DFT results

| Crystal | Symmetry | System | Theory | Remark | Result | experimental value |
|---|---|---|---|---|---|---|
| Rh₂BiSb | P2₁/c, no. 14 | - | DFT (r2SCAN) | - | convex hull distance ΔE_hull 2 meV/atom; crystal binding energy relative to isolated atoms 4.29 eV per atom; density of states at the Fermi level 0.43 per eV per atom; band value of the electronic specific heat coefficient 4.04 mJ/(mol K²); mass density 11.11 g/cm³; formation energy with SOC -0.321 eV per atom | - |
| SmAgSi | P-62m, no. 189 | - | DFT (r2SCAN) | - | convex hull distance ΔE_hull 0.0 meV/atom; density of states at the Fermi level 0.13 per eV per atom; band value of the electronic specific heat coefficient 0.90 mJ/(mol K²); mass density 7.58 g/cm³ | - |
| Sc₅Si₂Bi | I4/mcm, no. 140 | - | DFT (r2SCAN) | - | convex hull distance ΔE_hull 24 meV/atom; crystal binding energy relative to isolated atoms 4.72 eV per atom; density of states at the Fermi level 0.73 per eV per atom; band value of the electronic specific heat coefficient 13.68 mJ/(mol K²); mass density 4.78 g/cm³; formation energy with SOC -0.741 eV per atom | - |
| YAu₂Ga₂ | P4/nmm, no. 129 | - | DFT (r2SCAN) | - | convex hull distance ΔE_hull 0.0 meV/atom; crystal binding energy relative to isolated atoms 4.00 eV per atom; density of states at the Fermi level 0.41 per eV per atom; band value of the electronic specific heat coefficient 4.80 mJ/(mol K²); mass density 10.56 g/cm³; formation energy with SOC -0.694 eV per atom | - |
| LaScPd₂Ga₂ | - | (10-10)-cut slab, roughly 12 Å in thickness, outermost Ga sites occupied by Zn | PBEsol+DMFT | - | Sommerfeld coefficient γ 9.978 mJ/(mol K²) | - |
| Mg₃Y₂Co₂ | C2/m, no. 12 | (010) biaxial strain, ε = +1.5% | PBEsol+DMFT | - | Sommerfeld coefficient γ 17.584 mJ/(mol K²) | - |
| Li2SrAu2Sb2 | R-3m | - | DFT (r2SCAN) | - | convex hull distance ΔE_hull 0.0 meV/atom; crystal binding energy relative to isolated atoms 3.19 eV per atom; density of states at the Fermi level 0.12 per eV per atom; band value of the electronic specific heat coefficient 1.96 mJ/(mol K²); mass density 7.57 g/cm³; formation energy with SOC -0.780 eV per atom | - |
| SbP2 | C2/m | - | r2SCAN+rVV10 | - | convex hull distance ΔE_hull 101 meV/atom; crystal binding energy relative to isolated atoms 3.20 eV per atom; density of states at the Fermi level 0.11 per eV per atom; band value of the electronic specific heat coefficient 0.78 mJ/(mol K²); mass density 4.25 g/cm³; formation energy with SOC 0.104 eV per atom | - |
| amorphous Ni70Si30 | - | - | DFT (r2SCAN) | a learned potential made the glass | density of states at the Fermi level 0.56 per eV per atom; γ_band 1.6 ×10⁻⁴ k_B/K per atom | - |
| Ba₂NiAl | R3m, no. 160 | lattice fixed to that of Ba₂PtAl | PBEsol+DMFT | - | Sommerfeld coefficient γ 12.288 mJ/(mol K²) | - |
| Al₂Si₂O₅(OH)₄ | Cc, no. 9 | - | r2SCAN+rVV10 | - | vibrational entropy at 50 K 7 J/(mol K); vibrational entropy at 100 K 34 J/(mol K); vibrational entropy at 200 K 114 J/(mol K); vibrational entropy at 298 K 196 J/(mol K); vibrational entropy at 600 K 398 J/(mol K); vibrational entropy at 1000 K 580 J/(mol K) | standard entropy 197.07 J/(mol K) (dickite, 298.15 K) |
| BiPtTeO6 | P-31c | - | DFT (r2SCAN) | - | convex hull distance ΔE_hull 106 meV/atom; crystal binding energy relative to isolated atoms 3.95 eV per atom; density of states at the Fermi level 0.20 per eV per atom; band value of the electronic specific heat coefficient 4.14 mJ/(mol K²); mass density 8.41 g/cm³; formation energy with SOC -0.876 eV per atom | - |
| ZrCo₂Ga₃ | Cmcm, no. 63 | - | DFT (r2SCAN) | - | convex hull distance ΔE_hull 91 meV/atom; crystal binding energy relative to isolated atoms 4.26 eV per atom; density of states at the Fermi level 0.49 per eV per atom; band value of the electronic specific heat coefficient 6.90 mJ/(mol K²); mass density 7.94 g/cm³ | - |
| NbAl | P6₃/mmc, no. 194 | - | DFT (PBEsol) | - | lowest zone-centre optic mode frequency (negative when imaginary) 99.62 cm⁻¹; linear CTE α_avg (300 K) 6.978 ppm/°C; linear thermal expansivity normal to the c-axis at 300 K 7.150 ppm/°C; c-axis coefficient of thermal expansion (CTE) at 300 K 6.635 ppm/°C; average Grüneisen parameter at 300 K 1.359; isobaric heat capacity at 300 K 46.86 J/(mol K) | - |
| amorphous Si₀.₆₂Al₀.₃₁B₀.₀₇O₁.₈₁ | - | - | r2SCAN+rVV10 | a learned potential made the glass | vibrational entropy at 300 K 1.71 k_B per atom; ZPE 102 meV/atom | - |
| Zr₂NiAsP | P6₃/mmc, no. 194 | - | DFT (r2SCAN) | - | convex hull distance ΔE_hull 0.0 meV/atom; crystal binding energy relative to isolated atoms 5.76 eV per atom; density of states at the Fermi level 0.17 per eV per atom; band value of the electronic specific heat coefficient 2.00 mJ/(mol K²); mass density 6.89 g/cm³ | - |
| Zr3As2P | Immm | - | DFT (r2SCAN) | - | convex hull distance ΔE_hull 84 meV/atom; crystal binding energy relative to isolated atoms 5.73 eV per atom; density of states at the Fermi level 0.47 per eV per atom; band value of the electronic specific heat coefficient 6.60 mJ/(mol K²); mass density 6.36 g/cm³ | - |
| ZrNiAg₂ | Cmcm, no. 63 | - | PET-MAD, harmonic, on a structure that the potential relaxed and DFT didn't | - | first phononic band gap edge ratio from a machine-learned interatomic potential (upper/lower, 1 when there is no gap) 1; zero-point energy from a machine-learned potential 24.4 meV/atom; vibrational contribution to the entropy at T = 298 K (ML potential) 156.8 J/(mol K) | - |
| Lu₈Te | P-62m, no. 189 | - | DFT (r2SCAN) | - | convex hull distance ΔE_hull 0.0 meV/atom; crystal binding energy relative to isolated atoms 4.41 eV per atom; density of states at the Fermi level 0.84 per eV per atom; band value of the electronic specific heat coefficient 17.82 mJ/(mol K²); mass density 9.92 g/cm³; formation energy with SOC -0.304 eV per atom | - |
| CaPd₅ | P6/mmm, no. 191 | - | r2SCAN, harmonic, at constant volume | - | harmonic heat capacity CV at 298 K (r2SCAN) 143.4 J/(mol K) | - |
| CaGdPd₄In₂ | P-6m2, no. 187 | - | DFT (r2SCAN) | - | convex hull distance ΔE_hull 12 meV/atom; crystal binding energy relative to isolated atoms 4.19 eV per atom; density of states at the Fermi level 0.50 per eV per atom; band value of the electronic specific heat coefficient 9.36 mJ/(mol K²); mass density 8.60 g/cm³ | - |
| Sr₂PtZnN | P2₁/m, no. 11 | - | DFT (r2SCAN) | - | convex hull distance ΔE_hull 74 meV/atom; crystal binding energy relative to isolated atoms 3.81 eV per atom; density of states at the Fermi level 0.36 per eV per atom; band value of the electronic specific heat coefficient 4.30 mJ/(mol K²); mass density 6.73 g/cm³; formation energy with SOC -0.681 eV per atom | - |
| BaInGe₂S₆ | C2/c, no. 15 | - | r2SCAN+rVV10 | - | convex hull distance ΔE_hull 98 meV/atom; crystal binding energy relative to isolated atoms 4.01 eV per atom; density of states at the Fermi level 0.14 per eV per atom; band value of the electronic specific heat coefficient 3.2 mJ/(mol K²); mass density 4.00 g/cm³ | - |
| NiSe | R-3m, no. 166 | 2D sheet, 1 monolayer | PBEsol+DMFT | - | Sommerfeld coefficient γ 4.544 mJ/(mol K²) | - |